Calculated properties

Compound & Space group & Method & Energy of formation [eV/atom] & measured \\
\hline
tetragonal CaSn$_{4}$Te$_{5}$ & #123 & r2SCAN+rVV10 & -0.6 & - \\
orthorhombic NbVB$_{2}$ & #38 & r2SCAN & -0.8 & - \\
trigonal BiAlTeO$_{6}$ & #163 & r2SCAN & -1.8 & - \\
orthorhombic AuSn$_{2}$ & #58 & r2SCAN & -0.1 & AuSn2 (ε, Pbca): formation enthalpy -42.43 kJ/mol, or -0.1466 eV/atom (273 K) \\
tetragonal K$_{2}$CaGeO$_{4}$ & #82 & r2SCAN+D3(BJ) & -2.3 & - \\
YbAlB4 & Pbam & r2SCAN & -0.5 & - \\
IrSbTe4 & P1 & r2SCAN+rVV10 & -0.2 & - \\
tetragonal CsNaHf$_{2}$Ta$_{32}$Bi$_{4}$ & #99 & r2SCAN+rVV10 & 0.0 & - \\